{"compound": "pectolite (NaCa2Si3O8(OH))", "system": "Ca monovacancy, site multiplicity 2, Wyckoff letter i, coordinates 0.36, 0.42, 0.15", "method": "r2SCAN with HSE06 band edges", "zero-phonon line for electron capture in charge state -1 [eV]": 3.81, "structural relaxation energy after a defect of charge -1 captures an electron [eV]": 1.29, "average phonon energy for electron capture in charge state -1 [meV]": 82, "lower limit of the Huang-Rhys parameter for electron capture at q = -1": 15.8, "classical barrier height E_b for radiationless electron capture at defect charge -1 [eV]": 1.23, "PL band maximum ħω_max for radiative capture of a CBM electron in charge state -1 [eV]": 2.52}
{"compound": "chalcopyrite ZnSiSb2", "system": "Si interstitial", "method": "r2SCAN+rVV10 with HSE06 band edges", "zero-phonon line for hole capture in charge state -1 [eV]": 0.74, "lattice reorganization energy λ (h⁺ capture, initial q = -1) [eV]": 0.47}